* zinc-blende gallium(III) phosphide, O at the P position next to a missing P atom: DFT (r2SCAN) (remark: the host may rearrange around O_P–v_P(+2); the host may rearrange around O_P–v_P(0); O_P–v_P can rearrange into a lower defect) transition level above valence band (+2/0) 0.41 eV
* AgInSeS in Cc, no. 9, N at the S position: DD-RSH-CAM transition level above valence band (0/-1) 0.80 eV, transition level below conduction band (0/-1) 0.83 eV
* 2H-tungsten diselenide, P at the Se position next to Re at the W position: hybrid DFT (HSE06) (remark: at or just beyond a band edge in HSE06) transition level above valence band (0/-1) 1.53 eV
* C12H12Br2CdN2O2 in P-1, no. 2, missing H atom, site multiplicity 2, Wyckoff letter i, coordinates 0.39, 0.61, 0.15: hybrid DFT (HSE06) (remark: further charges may be stable) transition level above valence band (+1/0) 1.55 eV, transition level below conduction band (+1/0) 1.93 eV
* BeCdGe2P4 in I-4, no. 82, O at the P position: r²SCAN with HSE06 band edges transition level above valence band (+1/0) 0.22 eV, transition level below conduction band (+1/0) 1.50 eV, transition level above valence band (0/-1) 0.65 eV, transition level below conduction band (0/-1) 1.06 eV
* wurtzite-stannite Cu2HgSiS4, Hg-on-Cu antisite defect: hybrid DFT (HSE06) (remark: further charges may be stable) transition level above valence band (+1/0) 1.62 eV, transition level below conduction band (+1/0) 0.02 eV
* β-silicon nitride, Si-on-N antisite defect next to O at an interstitial site: DFT (r2SCAN) (remark: Si_N–O_i(+1) can rearrange into a lower defect; the host may rearrange around Si_N–O_i(+1); Si_N–O_i can rearrange into a lower defect) transition level above valence band (+1/-1) 1.67 eV
* Rb3Tl2I5 in C2/m, no. 12, H at an interstitial site: DD-RSH-CAM transition level above valence band (+1/-1) 2.36 eV, transition level below conduction band (+1/-1) 2.45 eV
* Zn2SiO4-III in Pnma, P on Si's site: r²SCAN with HSE06 band edges transition level above valence band (+1/0) 4.58 eV, transition level below conduction band (+1/0) 0.12 eV
* titanium(IV) sulfide (TiS2) in R-3m, no. 166, N at the S position: hybrid DFT (HSE06) transition level above valence band (0/-1) 0.00 eV, transition level below conduction band (0/-1) 0.66 eV
* Ba2YAlSe5 in P-1, no. 2, N at the Se position, site multiplicity 2, Wyckoff letter i, coordinates 0.21, 0.41, 0.93: DD-RSH-CAM transition level above valence band (+1/-1) 1.27 eV, transition level below conduction band (+1/-1) 1.77 eV
* TiGeO4 in P2_1/c, no. 14, interstitial Ge: r²SCAN with HSE06 band edges (remark: further charges may be stable) transition level above valence band (+4/+3) 2.94 eV, transition level below conduction band (+4/+3) 0.28 eV